First-principles data

Q: What does DFT (r2SCAN) give for triclinic Y₄FeGa (P-1)?
A: The principal EFG component V_zz at the Fe site is -1.52 ×10²¹ V/m², the Fe-site field-gradient asymmetry parameter is 0.91, the principal EFG component V_zz at the Ga site is 6.50 ×10²¹ V/m², the Ga-site field-gradient asymmetry parameter is 0.17, the magnitude of the Ga quadrupole coupling constant is 26.9 MHz and the highest Ga NQR frequency is 13.5 MHz.

Q: What does r²SCAN+U+rVV10 give for monoclinic K₂CoBr₄ (P2₁/m)?
A: The electron effective mass at 2° from the c axis is 12 m_0.